Simulation summary

Calculations on Y3Mg3AuZn2 (P-62m) with r²SCAN yield an avg. Bader charge (Y) of 1.53 e, an avg. Bader charge (Mg) of 1.31 e, an avg. Bader charge (Au) of -3.42 e and an avg. Bader charge (Zn) of -2.54 e.
Calculations on Sn6Ag3Sr2 (P-62m, No. 189) with r²SCAN yield a real part of the dielectric constant at a wavelength of 633 nm of -8.9 and an imaginary dielectric function ε_2(633 nm) of 25.